DFT results

Li3SbO4 (space group P2/c), Mössbauer signal from 121Sb nuclei
functional: r²SCAN
Sb IS vs. InSb: 7.87 mm/s
quadrupolar coupling constant at the Sb nucleus: -2.84 mm/s
antimony electric field gradient (Vzz): 6.47 ×10²¹ V/m²
asymmetry parameter η of the Sb EFG tensor: 0.43